Computed values

crystal  space group  case  method  remark  result  observed
TmIn3(110) (Pm-3m) grown on SiGe(110) (F-43m)  -  -  r2SCAN+rVV10  -  minimum interfacial distance 2.73 angstrom; dipole-induced potential shift at the interface -1.44 eV  -
BaCa3Pd8  P3m1  -  DFT-r2SCAN  -  reflectance at 450 nm 51 %; reflectance at 550 nm 52 %; reflectance at 633 nm 51 %; reflectance at 650 nm 51 %  -
In2P3N7  P-42_1m  -  DFT-HSE06  -  calculated minimum direct band gap 3.43 eV; calculated E_g (with SOC) 2.93 eV  -
C12H16ClCuN4O5  P-1  -  r2SCAN+rVV10  -  occupation n_2p per N atom 3.3; occupied N 2p band center relative to the valence band maximum -5.10 eV; occupation n_1s per H atom 0.7; occupied H 1s band center relative to the valence band maximum -5.18 eV; occupation n_3d per Cu atom 9.6; occupied Cu 3d band center relative to the valence band maximum -0.95 eV  -
Cs2NbSeS2  C2/m  -  r2SCAN+rVV10  -  shortest Nb–S distance 2.28 angstrom; shortest Nb–Se distance 2.41 angstrom; shortest Cs–S distance 3.46 angstrom  -
Mn3Ga  Pm-3m  -  DFT-r2SCAN  -  volumetric mass density 6.83 g/cc; E_hull (compound itself excluded from the hull) 47 meV atom⁻¹; cohesive energy (E_coh) 3.26 eV atom⁻¹; N(E_F) 0.73 per eV per atom  Mn3Ga (tetragonal, I4/mmm): density = 7.184 g/cm³ (300 K, from X-ray cell)
SrAu2 (101) surface  Imma  Sr-terminated, with 2 Au beneath  DFT-r2SCAN  -  surface energy γ 0.9 J m⁻²  -
Ag0.5Na0.5NbO3/AgNbO3 heterostructure grown on LaGa0.75Sc0.25O3(001)  -  -  a dielectric-dependent hybrid with spin–orbit coupling  this method failed a lab check: barrier for electrons  conduction band offset E_c(AgNbO3) − E_c(Ag0.5Na0.5NbO3) -0.105 eV  -
ZrSnO4  I-4m2  interstitial oxygen diffusion, path: the easiest  HSE06 on a learned potential's paths  -  activation energy for migration 1.46 eV  -
In3AlSb4  P-43m  Al vacancy  DFT-HSE06  further charges may be stable  ε(+3/+1) − E_v 0.12 eV; E_c − ε(+3/+1) 0.72 eV; ε(+1/−3) − E_v 0.52 eV; E_c − ε(+1/−3) 0.32 eV  -
amorphous Hf0.91Sc0.09OxNy (N/(N+O) = 0.29)  -  -  r2SCAN+rVV10  a learned potential made the glass  specific mass 9.40 g/cc  -
LiLa2Te4  P21/m  -  r2SCAN+rVV10  -  occupation n_5d per La atom 1.9; occupation n_4f per La atom 0.2; barycentre of the filled part of the La 4f band referenced to the Fermi energy -2.18 eV; occupation n_5s per Te atom 1.7; barycentre of the filled part of the Te 5s band referenced to the Fermi energy -11.35 eV; occupation n_5p per Te atom 4.5  -
Ag2ZrS3  Cc  -  DFT-r2SCAN  -  formation energy relative to the convex hull 56 meV atom⁻¹; cohesive energy (E_coh) 4.29 eV atom⁻¹; volumetric mass density 5.54 g/cc  -
BaMg2PdZn  P4/mmm  -  DFT-r2SCAN  -  average QTAIM charge of Ba 1.04 e; average QTAIM charge of Mg 1.15 e; average QTAIM charge of Pd -3.09 e; average QTAIM charge of Zn -0.25 e  -
LaRuZn  P-62m  -  DFT-r2SCAN  -  average volume of lanthanum atoms by Bader partitioning 21.1 Å^3; average volume of ruthenium atoms by Bader partitioning 23.0 Å^3; average volume of zinc atoms by Bader partitioning 16.0 Å^3  -
RhSbS  P2_13  -  DFT-r2SCAN  -  one-dimensional rms displacement of Rh atoms at 298 K 0.058 angstrom; one-dimensional rms displacement of Sb atoms at 298 K 0.062 angstrom; one-dimensional rms displacement of S atoms at 298 K 0.067 angstrom  -
ordered GaSb0.75As0.25  P-43m  Sb 3d core electrons, reference: antimony, in space group 166  DFT-r2SCAN  -  binding energy with respect to the top of the valence band 527.71 eV; ΔBE -0.49 eV; initial-state term of the binding energy shift ΔE_B -0.87 eV; final-state relaxation component of ΔBE 0.38 eV  -
rhombohedral lanthanum aluminate  -  lanthanum-site zirconium  r2SCAN with HSE06 band edges  -  ZPL energy for hole capture by the 0 charge state 4.45 eV  -
Cu4PdAl5O10  R-3m  -  PBEsol+DMFT at 600 K  -  relative DMFT spectral weight of the magnetic ions at the poorer gap edge (taken as 0 for no gap or a gap set by a wide band) 0.00 %  -
TmNi2Ge2  I4/mmm  -  DFT-r2SCAN  -  density of states at the Fermi level 0.59 per eV per atom  -
SrIn4Ga3  P4/mmm  -  DFT-r2SCAN  -  Drude plasma frequency 5.32 eV; root-mean-square Fermi velocity 9.74 ×10⁵ m/s; interconnect figure of merit ρλ 18.6 ×10⁻¹⁶ Ω m²; minimum unscreened plasma frequency 3.14 eV; largest principal value of ω_p 6.12 eV; resistivity × MFP along the best axis 14.6 ×10⁻¹⁶ Ω m²  -
MoNi5Pt6  Cmmm  -  DFT-r2SCAN  -  magnetic moment 0.3 μB/atom  -
Ba7Sr2  P-31m  -  DFT-r2SCAN  -  density of states at the Fermi level 1.68 per eV per atom  -
Ba2BiVO6  Cmc2_1  p-type transport  r2SCAN with spin–orbit coupling  The holes are so heavy that they may hop rather than move in bands, which the calculation assumes  peak relaxation-time-normalized power factor at 300 K 7.6 ×10¹⁰ W/(m K² s); peak relaxation-time-normalized power factor at 600 K 12 ×10¹⁰ W/(m K² s); peak relaxation-time-normalized power factor at 900 K 15 ×10¹⁰ W/(m K² s)  -